Simulation summary

Task: estimate the r²SCAN result for Rh5Zn2GeB2 [No. 127].
Answer: electric field gradient (EFG) Vzz at zinc nuclei 2.45 ×10²¹ V/m², (Vxx − Vyy)/Vzz at the Zn site 0.67, modulus of the zinc nuclear quadrupole coupling e²Qq/h 7.22 MHz, Zn NQR frequency ν_NQR (highest line) 2.02 MHz, electric field gradient (EFG) Vzz at germanium nuclei 9.29 ×10²¹ V/m² and (Vxx − Vyy)/Vzz at the Ge site 0.00

Q: What does r²SCAN give for YRh4CuSn2 [No. 166]?
A: The L* is 76, the CIELAB red-green coordinate a* is -2, the CIELAB b* is 3 and the C* value in CIELAB color space is 3.

Q: What does HSE06 + SOC give for valence-band holes in SnGeS3 [No. 14]?
A: The peak thermoelectric power factor per relaxation time at room temperature for a thermopower magnitude of 100 μV/K or more is 4.4 ×10¹⁰ W/(m K² s) and the peak thermoelectric power factor per relaxation time at 600 K for a thermopower magnitude of 100 μV/K or more is 13 ×10¹⁰ W/(m K² s).

Task: estimate the r²SCAN result for Nd2MgSnO6 [P21/c] (at 600 K).
Answer: single-grain lattice thermal conductivity κl (a axis, 100 nm grain) 2.2 W/m·K, b-axis lattice thermal conductivity of a single 100 nm grain 1.9 W/m·K and intragranular κ_lat along the c axis (grain size 100 nm) 2.1 W/m·K

Q: What does r²SCAN give for SrAlSi2 [No. 164]?
A: The modulus of the aluminum nuclear quadrupole coupling e²Qq/h is 2.41 MHz and the Al NQR frequency ν_NQR (highest line) is 0.723 MHz.

Task: estimate the r2SCAN+rVV10 result for ZrSn3S7Te [P3m1] (-0.8% uniaxial strain along [1-100]).
Answer: mean lateral strain ε_lat 0.202 %

Task: estimate the r²SCAN result for Hf3Ta2Ge3 [No. 193].
Answer: number of electrons in occupied 5d states per Hf atom 3.1, Hf 5d-band center vs. EF (occupied states) -2.56 eV, number of electrons in occupied 5d states per Ta atom 4.1, Ta 5d-band center vs. EF (occupied states) -2.67 eV, number of electrons in occupied 4s states per Ge atom 1.2 and Ge 4s-band center vs. EF (occupied states) -9.84 eV

Q: What does r2SCAN+rVV10 give for BeCdSn2P4 [I-4]?
A: The magnetic moment per atom is 0.00 μ_B/atom.

Q: What does HSE give for a vacant cadmium site in HgCd2Te3 [No. 36] (remark: further charges may be stable)?
A: The charge-state transition level (0/2+) referenced to the VBM is 0.20 eV, the charge-state transition level (0/2+) under the CBM is 0.87 eV, the charge-state transition level (2-/0) referenced to the VBM is 0.44 eV and the charge-state transition level (2-/0) under the CBM is 0.62 eV.

Task: estimate the RPBE result for the (0001) surface of trititanium aluminide (Ti3Al) [No. 194].
Answer: O adsorption energy (RPBE) -3.29 eV

Task: estimate the r²SCAN result for Ca3In2Ge4 [No. 12].
Answer: elastic tensor component C46 9.6 GPa

Task: estimate the r2SCAN+rVV10 shifted to the HSE06 gap result for C14H13BrO3 [No. 2].
Answer: direct-transition absorption onset at α = 1 × 10⁴ cm⁻¹ 4.41 eV, calculated absorption edge offset above Eg 0.01 eV, direct-transition absorption onset at α = 10 × 10⁴ cm⁻¹ 4.81 eV, direct-transition absorption coefficient α(589 nm) 0.00 per μm and maximum theoretical PV efficiency for a 0.5-micrometer-thick absorber (direct absorption only) 0.0 %

Task: estimate the DFT-LDA result for CoPd7Ga4 [No. 6].
Answer: atomic volume 13.5 Å^3/atom

Task: estimate the PET-OMat-S (machine-learned potential) result for VRh [No. 10] ((001) biaxial strain, ε = -1%).
Answer: total energy per atom referenced to zero strain 3.487 meV atom⁻¹ and ⟨σ∥⟩ (tension positive) -4.168 GPa

Task: estimate the r²SCAN result for the (10-14) surface of Ca2InTaO6 [R3].
Answer: surface energy 1.36 J/m^2

Q: What does r²SCAN give for Ag3B6O10I [No. 62]?
A: The energy spacing of the two uppermost valence bands is 0.00 eV.